DFT results

r²SCAN+rVV10 predicts that orthorhombic HfIrPd in Cmcm, #63 has a mean atomic volume of 16.7 Å3/atom. r²SCANh gives Sb2AsS2 in C2/m a computed max. energy gap near E$_{F}$ of 0.768 eV and a computed ε(lowest unoccupied) − ε(highest occupied) of 0.768 eV. r²SCAN gives tetragonal ZrPtCuSi$_{2}$ in I$\bar{4}$m2, #119 a Drude plasma energy ħΩ_p of 4.13 eV, an rms band velocity at the Fermi level of 6.39 ×10⁵ m/s, a ρ$_{0}$ × λ of 18.8 ×10⁻¹⁶ Ω m², a lowest free-carrier plasma energy of 3.99 eV, a maximum plasma frequency of 4.20 eV and a resistivity scaling figure of merit ρλ for the best axis of 18.6 ×10⁻¹⁶ Ω m². HSE06+SOC gives In$_{0.875}$Ga$_{0.125}$As/AlAs$_{0.5}$Sb$_{0.5}$ on In$_{0.625}$Al$_{0.375}$As(110) a conduction band offset E$_{c}$(AlAs$_{0.5}$Sb$_{0.5}$) − E$_{c}$(In$_{0.875}$Ga$_{0.125}$As) of 1.03 eV, a valence band offset E$_{v}$(In$_{0.875}$Ga$_{0.125}$As) − E$_{v}$(AlAs$_{0.5}$Sb$_{0.5}$) of 0.152 eV, a computed bandgap of In$_{0.875}$Ga$_{0.125}$As of 0.399 eV and a computed bandgap of AlAs$_{0.5}$Sb$_{0.5}$ of 1.58 eV. r²SCAN predicts that AgIn(HPO4)2 in P21/c has an elastic constant C$_{46}$ of 0.8 GPa. r²SCAN with HSE06 band edges predicts that $\mathrm{Li_{Ag}}$ in 2H-AgCoO$_{2}$ (defect formation energy minimized over growth conditions) has a defect formation energy of the 0 charge state for E$_{F}$ at the valence band edge of 1.31 eV. r²SCAN predicts that orthorhombic Fe$_{2}$InB$_{2}$ in Cmmm, #65 (remark: not the ground state) has a computed band-gap energy of 0.00 eV. r²SCAN+rVV10 predicts that cubic CdSe(110) with a tetragonal Mo$_{3}$B$_{2}$(201) overlayer has a shortest nearest-neighbor distance across the interface of 2.59 Å and an interfacial dipole shift of 0.324 eV. r²SCAN with HSE06 band edges predicts that $\mathrm{Li_{Zn}}$ in orthorhombic ZnSn$_{2}$O$_{5}$ in Cmcm, #63 has a 0–0 transition energy for electron capture starting from charge state 0 of 1.86 eV, a Franck-Condon shift d$_{FC}$ for capture of an electron by a center of charge 0 of 0.84 eV, a mean phonon energy of the q → q − 1 electron-capture transition with q = 0 of 54 meV, a S (Huang–Rhys, lower bound) for e⁻ capture at q = 0 of 15.6, a classical electron capture barrier ΔE$_{b}$ (initial charge 0) of 0.31 eV and a PL peak position for radiative electron capture by the 0 charge state of 1.02 eV. r²SCAN and HSE06 gives triclinic Li$_{8}$TaO$_{6}$ in P$\bar{1}$, #2 an ε(0) of 12.4. GGA-PBEsol predicts that tetragonal Pb$_{3}$HgS$_{4}$ in P4/mmm, #123 has a density of states within about 0.2 eV of the Fermi energy of 0.098 states/eV per atom, a G$_{Hill}$ of 27.52 GPa, a modulus of elasticity (Hill average) of 71.69 GPa, an elastic stiffness coefficient c$_{11}$ of 91.77 GPa, an elastic stiffness coefficient c$_{12}$ of 55.02 GPa and an elastic stiffness coefficient c$_{13}$ of 28.45 GPa. r²SCAN predicts that SrRhAg in Imma has an elastic constant C$_{11}$ of 112 GPa, an elastic constant C$_{12}$ of 57.4 GPa, an elastic constant C$_{13}$ of 73.6 GPa, an elastic constant C$_{22}$ of 139 GPa, an elastic constant C$_{23}$ of 66.6 GPa and an elastic constant C$_{33}$ of 113 GPa. r²SCAN+rVV10 predicts that K2PoCl8 in C2/m has a mean atomic volume of 32.8 Å3/atom. r²SCAN+rVV10 gives rhombohedral GaTe in R3m, #160 (elements: metals) an E$_{form}$ of the lowest-energy stoichiometric antisite pair of 3.10 eV. r²SCAN+SOC gives Na2UO2(P2O7) in Pna21 a spin splitting of the valence band of 4 meV and a spin splitting of the conduction band of 0.00 meV. r²SCAN predicts that the (310) facet of sillenite PbBi$_{12}$O$_{20}$ has an E$_{surf}$ of 0.58 J/m2. r²SCAN predicts that hexagonal ZrHf$_{2}$B$_{6}$ in P6/mmm, #191 has a compression modulus of 256 GPa. r²SCAN gives Sc6Ag2CO in Fm-3m a small-sphere absorption in water over the 400–700 nm range of 17 μm²/μm³ and a small-sphere absorption in water over the 700–1350 nm range of 6.7 μm²/μm³. r²SCAN+rVV10 gives cubic Tl$_{3}$NbSe$_{4}$ in I$\bar{4}$3m, #217 a mean phonon frequency ⟨ω⟩ for Tl atoms of 39 cm-1, a mean phonon frequency ⟨ω⟩ for Nb atoms of 220 cm-1 and a mean phonon frequency ⟨ω⟩ for Se atoms of 120 cm-1. r²SCAN predicts that Li2PaUO6 in R-3 has an effective mass of conduction electrons within the a–b plane of 7.2 mₑ and an electron effective mass along c of 5.2 mₑ. r²SCAN predicts that tetragonal AgCNH$_{2}$S$_{2}$ in I$\bar{4}$2d, #122 has a largest component of the Pockels tensor of 5.59 pm/V, a maximum electro-optic figure of merit n³r of 62.7 pm/V and a largest electro-optic n³r normalised to the permittivity along the field of 7.32 pm/V. vdW-DF2 gives monoclinic Ba$_{3}$Ta$_{2}$Se$_{9}$ in P2$_{1}$/c, #14 a ΔH$_{f}$ of -1.37 eV atom⁻¹. r²SCAN gives tetragonal Ca$_{2}$Ir$_{3}$PdAs$_{4}$ in P$\bar{4}$m2, #115 a zz component of the Ca electric-field-gradient tensor in its principal axis system of -0.42 ×10²¹ V/m², an EFG asymmetry (Ca) of 0.12, a Ca quadrupolar coupling constant C$_{Q}$ (absolute value) of 0.417 MHz and a position of the highest-frequency peak in the calcium NQR spectrum of 0.089 MHz. r²SCAN gives orthorhombic BeAl$_{2}$SiO$_{6}$ in Pnma, #62 a density of 3.88 g cm⁻³, a formation energy with respect to competing phases of 80 meV atom⁻¹ and an atomization energy per atom of 6.36 eV atom⁻¹.